Simulation summary

[HSE06 hybrid DFT] MgZn2S3 (Imm2), fluorine substituting for sulfur, site multiplicity 2, Wyckoff letter b, coordinates 0, 0.5, 0.23: (+/-) thermodynamic transition level above the valence band edge = 2.89 eV, (+/-) thermodynamic transition level below the conduction band edge = 0.80 eV
[r²SCAN+rVV10 with HSE06 band edges] AgMg2GaTe4 (I-42m), missing magnesium atom (remark: further charges may be stable): (-/2-) thermodynamic transition level above the valence band edge = 0.94 eV, (-/2-) thermodynamic transition level below the conduction band edge = 1.23 eV
[HSE06 hybrid DFT] Na3As (P63/mmc), Na vacancy, site 4f at 1/3 2/3 0.58 (remark: further charges may be stable): acceptor ionization energy (0/-) = 0.12 eV, (0/-) thermodynamic transition level below the conduction band edge = 0.62 eV
[r²SCAN with HSE06 band edges] SrCaSn (Pnma), native strontium interstitial (remark: further charges may be stable): (2+/+) thermodynamic transition level above the valence band edge = 0.64 eV, (2+/+) thermodynamic transition level below the conduction band edge = 0.03 eV, (+/0) thermodynamic transition level above the valence band edge = 0.66 eV, donor ionization energy (+/0) = 0.01 eV
[r²SCAN with HSE06 band edges] CuGa2AsSe2 (I-4m2), gallium on the copper site: (2+/+) thermodynamic transition level above the valence band edge = 0.85 eV, (2+/+) thermodynamic transition level below the conduction band edge = 0.03 eV, (+/0) thermodynamic transition level above the valence band edge = 0.88 eV, donor ionization energy (+/0) = 0.01 eV
[DD-RSH-CAM] RbSn2Br5 (I4/mcm), missing bromine atom, Wyckoff 16l, x/a = 0.16, y/b = 0.66, z/c = 0.36: (+/-) thermodynamic transition level above the valence band edge = 3.11 eV, (+/-) thermodynamic transition level below the conduction band edge = 0.61 eV
[r²SCAN with HSE06 band edges] CuScHfSe4 (Imma), manganese substituting for hafnium: acceptor ionization energy (0/-) = 0.32 eV, (0/-) thermodynamic transition level below the conduction band edge = 0.27 eV, (-/2-) thermodynamic transition level above the valence band edge = 0.50 eV, (-/2-) thermodynamic transition level below the conduction band edge = 0.09 eV
[r²SCAN with HSE06 band edges] Rb2Li14Pb3O14 (Immm), missing lead atom, Wyckoff site 4i, x = 0, y = 0, z = 0.23: acceptor ionization energy (0/-) = 1.90 eV, (0/-) thermodynamic transition level below the conduction band edge = 1.52 eV, (-/2-) thermodynamic transition level above the valence band edge = 2.14 eV, (-/2-) thermodynamic transition level below the conduction band edge = 1.28 eV